{"compound": "Hf2Ru4CdTe", "space_group": "I41/amd", "method": "DFT (PBEsol)", "bulk modulus K [GPa]": 212}